First-principles data

| Compound | Symmetry | Theory | Result |
|---|---|---|---|
| titanium platinum silicide (TiPtSi) | P63mc, no. 186 | PET-OMat-S (machine-learned potential) | unit cell volume 93.68 Å³; number of atoms in the cell 6 |
| PdInSn2 intermetallic | P-3m1, no. 164 | PET-OMat-S (machine-learned potential) | unit cell volume 99.63 Å³; number of formula units Z 1; volume per atom 24.91 Å³ |
| lithium barium germanide (LiBaGe2) | Pnma, no. 62 | DFT-r2SCAN | unit cell volume 408.2 Å³; number of atoms in the cell 16; volume per atom 25.51 Å³ |
| low cristobalite (SiO2) | - | non-SCC DFTB (tight binding) | unit cell volume (12 atoms) 162.2 Å³ |
| ordered In0.8Al0.2As0.6Sb0.4 | Cm, no. 8 | PET-OMat-S (machine-learned potential) | unit cell volume (20 atoms) 616.7 Å³ |
| beta-RuP4 | P-1, no. 2 | r²SCAN-L | unit cell volume (Z = 3) 236.7 Å³; volume per atom 15.78 Å³ |
| cesium mercury cadmium bromide (Cs3Hg2CdBr9) | P-3m1, no. 164 | r²SCAN+rVV10 | unit cell volume (Z = 1) 508.0 Å³ |
| calcium molybdenum oxide (CaMoO4) | P2/c, no. 13 | r²SCAN+D3(BJ)-ATM | unit cell volume (12 atoms) 151.9 Å³ |
| tantalum niobium selenide (TaNb3Se2) | P4mm, no. 99 | BEEF-vdW | unit cell volume 118.6 Å³; number of formula units Z 1 |
| graftonite Fe3(PO4)2 | P21/c, no. 14 | r²SCAN+U | unit cell volume 605.8 Å³; number of atoms in the cell 52 |
| HgInPSe | R3m, no. 160 | DFT-PBEsol | unit cell volume (hexagonal axes, Z = 3) 322.7 Å³ |
| EuCu5 | P6/mmm | DFT-r2SCAN | unit cell volume (Z = 1) 90.90 Å³; volume per atom 15.15 Å³ |
| YPd9Zn2 intermetallic | P4/mmm, no. 123 | DFT-r2SCAN | unit cell volume (Z = 1) 185.3 Å³ |
| iron palladium magnesium nitride (FePdMg2N) | P4/mmm, no. 123 | MACE-MPA-0 (machine-learned potential) | unit cell volume (Z = 1) 66.65 Å³ |
| ScPd2AuZn2 intermetallic | P-3m1, no. 164 | DFT-r2SCAN | unit cell volume 94.26 Å³; number of formula units Z 1; volume per atom 15.71 Å³ |
| ZrNbC2 | Pmmn | DFT-PBEsol | unit cell volume 94.09 Å³; number of formula units Z 2; volume per atom 11.76 Å³ |